DFT results

We ran PBEsol, harmonic on ThPtGe in P63mc and found that its ratio of the lowest phonon gap's upper edge to its lower (1 if there is no gap) by PBEsol is 1.42, its zero-point energy by PBEsol is 21.9 meV per atom and its vibrational entropy at 298 K by PBEsol is 128.7 J/(mol K). We ran PBEsol, harmonic on Na2SrHgSb2 in Pmc21 (element: Hg) and found that its ratio of the lowest phonon gap's upper edge to its lower (1 if there is no gap) by PBEsol is 1.09, its zero-point energy by PBEsol is 18.8 meV per atom, its vibrational entropy at 298 K by PBEsol is 276.6 J/(mol K), its mean frequency of Hg's vibrations by PBEsol is 57 cm⁻¹, its mean force constant of Hg by PBEsol is 50 N/m and its root-mean-square displacement of Hg along one axis at 0 K by PBEsol is 0.0435 Å. When BaIn2Po4 in I422 (element: Ba) is calculated with PBEsol, harmonic, the ratio of the lowest phonon gap's upper edge to its lower (1 if there is no gap) by PBEsol is 1.24, the zero-point energy by PBEsol is 14.3 meV per atom, the vibrational entropy at 298 K by PBEsol is 381.5 J/(mol K), the harmonic heat capacity at 298 K by PBEsol is 172.2 J/(mol K) and the mean frequency of Ba's vibrations by PBEsol is 70 cm⁻¹. We ran PBEsol, harmonic on TiTaB4 in Immm and found that its ratio of the lowest phonon gap's upper edge to its lower (1 if there is no gap) by PBEsol is 1.26, its zero-point energy by PBEsol is 95.9 meV per atom, its vibrational entropy at 298 K by PBEsol is 70.8 J/(mol K) and its harmonic heat capacity at 298 K by PBEsol is 91.2 J/(mol K). We ran PBEsol, harmonic on BaRh2Zn in R-3m and found that its ratio of the lowest phonon gap's upper edge to its lower (1 if there is no gap) by PBEsol is 1.04, its zero-point energy by PBEsol is 22.6 meV per atom, its vibrational entropy at 298 K by PBEsol is 164.0 J/(mol K) and its harmonic heat capacity at 298 K by PBEsol is 96.4 J/(mol K). We ran PBEsol, harmonic on Ra2AcSbO6 in R-3 and found that its ratio of the lowest phonon gap's upper edge to its lower (1 if there is no gap) by PBEsol is 1.19, its zero-point energy by PBEsol is 47.7 meV per atom and its vibrational entropy at 298 K by PBEsol is 298 J/(mol K). When Li3IrAl2 in P-3m1 is calculated with PBEsol, harmonic, the ratio of the lowest phonon gap's upper edge to its lower (1 if there is no gap) by PBEsol is 1.05, the zero-point energy by PBEsol is 51.0 meV per atom and the vibrational entropy at 298 K by PBEsol is 139.8 J/(mol K). We ran PBEsol, harmonic on LiHgBi in F-43m and found that its ratio of the lowest phonon gap's upper edge to its lower (1 if there is no gap) by PBEsol is 1.67, its zero-point energy by PBEsol is 20.8 meV per atom, its vibrational entropy at 298 K by PBEsol is 139.2 J/(mol K) and its harmonic heat capacity at 298 K by PBEsol is 72.6 J/(mol K). When ZrBeB in P-6m2 is calculated with PBEsol, harmonic, the ratio of the lowest phonon gap's upper edge to its lower (1 if there is no gap) by PBEsol is 1.27, the zero-point energy by PBEsol is 77.2 meV per atom, the vibrational entropy at 298 K by PBEsol is 45.3 J/(mol K) and the harmonic heat capacity at 298 K by PBEsol is 53.1 J/(mol K). We ran PBEsol, harmonic on Ba3SnO in P63/m (element: Ba) and found that its ratio of the lowest phonon gap's upper edge to its lower (1 if there is no gap) by PBEsol is 1.16, its zero-point energy by PBEsol is 20.0 meV per atom, its vibrational entropy at 298 K by PBEsol is 234.0 J/(mol K), its mean frequency of Ba's vibrations by PBEsol is 76 cm⁻¹, its mean force constant of Ba by PBEsol is 55 N/m and its root-mean-square displacement of Ba along one axis at 0 K by PBEsol is 0.0451 Å. We ran PBEsol, harmonic on Ta2WRu in Fm-3m and found that its ratio of the lowest phonon gap's upper edge to its lower (1 if there is no gap) by PBEsol is 1, its zero-point energy by PBEsol is 30.1 meV per atom and its vibrational entropy at 298 K by PBEsol is 131.2 J/(mol K). We ran PBEsol, harmonic on MgRhGe in P4/nmm and found that its ratio of the lowest phonon gap's upper edge to its lower (1 if there is no gap) by PBEsol is 1, its zero-point energy by PBEsol is 33.8 meV per atom, its vibrational entropy at 298 K by PBEsol is 92.7 J/(mol K) and its harmonic heat capacity at 298 K by PBEsol is 69.9 J/(mol K).